{"formula": "α-MoB2", "sg": "#191", "case": "at the lattice parameters of NbB2", "xc": "PBE+rVV10L", "density of states within about 0.2 eV of the Fermi level [states/eV per atom]": 0.534, "mean Fermi velocity [10⁵ m/s]": 6.082, "Drude plasma energy (mean over directions) [eV]": 7.838, "Drude plasma energy (in the basal plane) [eV]": 7.436, "Drude plasma energy (along c) [eV]": 8.585, "resistivity times mean free path, ρλ (mean over directions) [10⁻¹⁶ Ω m²]": 5.362}
{"formula": "Ga2AlNAs2", "sg": "#119", "xc": "DFT-PBEsol", "formation energy [eV/atom]": -0.19}
{"formula": "Na2WS4", "sg": "I-42m", "xc": "r²SCAN, of the electrons alone, at long wavelengths", "refractive index": 2.029, "birefringence": 0.017}
{"formula": "TiAs2O7", "sg": "#15", "xc": "DFT-r2SCAN", "formation energy [eV/atom]": -1.89}
{"formula": "TaMo2 intermetallic", "sg": "#69", "xc": "PET-OMAD-S (machine-learned potential)", "bulk modulus [GPa]": 233}
{"formula": "NbGeSb", "sg": "#129", "xc": "DFT-r2SCAN", "magnetic moment [μB/atom]": 0.00}
{"formula": "Sr4Fe4O11 (strontium iron oxide)", "sg": "#123", "xc": "r²SCAN+U", "formation energy [eV/atom]": -2.31}
{"formula": "KZnSb", "sg": "P63/mmc", "xc": "DFT-HSE06", "formation energy [eV/atom]": -0.49}
{"formula": "KAuSnS4", "sg": "P-1", "xc": "r²SCAN+rVV10 with independent particles and HSE06's gap, at 589 nm", "birefringence at 589 nm, if that lies below the direct gap": 0.908, "refractive index at 589 nm, if that lies below the direct gap": 2.46}
{"formula": "CuIr", "sg": "P-3m1", "xc": "SevenNet-0 (machine-learned potential)", "lowest optical phonon at the zone centre (negative if imaginary) [cm⁻¹]": 53.83}
{"formula": "BaAgSF", "sg": "#129", "xc": "DFT-PBEsol", "density [g/cm³]": 6.109, "mean distance to the nearest neighbour [Å]": 2.622, "lattice constant a [Å]": 4.191, "lattice constant c [Å]": 9.168, "mean distance from the Ag site to its 4 nearest neighbours [Å]": 2.639}
{"formula": "thortveitite-type In2Si2O7", "xc": "DFT-PBEsol", "shear modulus (Hill average) [GPa]": 63.28, "Young's modulus (Hill average) [GPa]": 167.9, "Poisson's ratio (Hill average)": 0.327, "longitudinal speed of sound in a polycrystal [km/s]": 7.027, "transverse speed of sound in a polycrystal [km/s]": 3.564}
{"formula": "LiGa(CN2)2", "sg": "#21", "xc": "rev-vdW-DF2", "volume [Å³/atom]": 12.9}
{"formula": "Ta2NbAs2Se5", "sg": "#121", "xc": "a learned potential, on a structure that the potential relaxed and DFT didn't", "volume by a learned potential, on a structure that it relaxed and DFT didn't [Å³ per atom]": 18.64, "formation energy by a learned potential, on a structure that it relaxed and DFT didn't [eV per atom]": -0.771, "energy above rivals by a learned potential, on a structure that it relaxed and DFT didn't [meV per atom]": 42}
{"formula": "BiNbO4", "sg": "I41/a", "experimental value": "BiNbO4 (phase not stated): band gap 3.5 eV", "xc": "DFT-HSE06", "calculated band gap [eV]": 4.12}
{"formula": "NbMoN2 (niobium molybdenum nitride)", "sg": "#156", "xc": "AM05", "density of states within about 0.4 eV of the Fermi level [states/eV per atom]": 0.333}
{"formula": "Sr3FeSbO7", "sg": "#107", "xc": "r²SCAN+U", "calculated band gap [eV]": 1.64}
{"formula": "elpasolite Cs2KScCl6", "sg": "#225", "xc": "DFT-r2SCAN", "shear modulus [GPa]": 10, "Young's modulus [GPa]": 25}
{"formula": "epsilon-TiH2", "sg": "#139", "xc": "DFT-r2SCAN", "resistivity times mean free path, ρλ (along c) [10⁻¹⁶ Ω m²]": 14.70, "energy relative to the fluorite structure [meV/atom]": -4.01}
{"formula": "WTiCSi", "sg": "#25", "xc": "DFT-r2SCAN", "density [g/cm³]": 8.530, "mean distance to the nearest neighbour [Å]": 2.288, "lattice constant a [Å]": 2.840, "lattice constant b [Å]": 2.946, "lattice constant c [Å]": 6.324, "mean distance from the Ti site to its 2 nearest neighbours [Å]": 2.184}
{"formula": "SrCeV2O8 (strontium cerium vanadium oxide)", "sg": "#119", "xc": "DFT-r2SCAN", "lattice thermal conductivity in its best direction at 600 K by the Boltzmann equation in r2SCAN [W/(m K)]": 2.92, "free path beyond which half of the heat is carried at 600 K by the Boltzmann equation in r2SCAN [nm]": 7.6, "mean lattice thermal conductivity with one isotope of each element at 600 K by the Boltzmann equation in r2SCAN [W/(m K)]": 2.29, "share of the heat-carrying phonons' scattering that is by four-phonon collisions at 600 K by the Boltzmann equation in r2SCAN [%]": 20}
{"formula": "Li3(N3)Br2", "sg": "#5", "xc": "DFT-r2SCAN", "formation energy [eV/atom]": -0.94}
{"formula": "Ta11Mo2Ni6 intermetallic", "sg": "#65", "xc": "DFT-r2SCAN", "density [g/cm³]": 14.41, "cohesive energy [eV/atom]": 6.83, "states at Fermi level [per eV per atom]": 1.04}
{"formula": "Rh3HgPb2 intermetallic", "sg": "#191", "xc": "DFT-r2SCAN", "density [g/cm³]": 12.42, "cohesive energy [eV/atom]": 3.81, "states at Fermi level [per eV per atom]": 0.71}